- O3-CrKS2: LDA (VWN) magnetic moment 3.0 μB per formula unit
- CrMg3S4 in Pm-3m, #221: PBE total magnetic moment 4.0 μB/formula unit
- Be16NiTa2 in R3m, #160: r2SCAN total magnetic moment 0.00 μB per formula unit
- Pb2VBr6 in C2/m, #12: rVV10 (remark: another spin order may be lower) net moment m per formula unit 3.00 μ_B
- Ag3Br4 in R-3m, #166: r2SCAN+rVV10 (remark: the magnetic order is undecided) net moment per formula unit 0.75 μB
- Sn5TiO3 in P2_1, #4: r2SCAN net moment m per formula unit 0.00 μ_B
- C15 V2Hf: optB88-vdW net moment per formula unit 0.00 μB
- NO2I in P21/m: r2SCAN+D4 net magnetic moment 0.00 μB/formula unit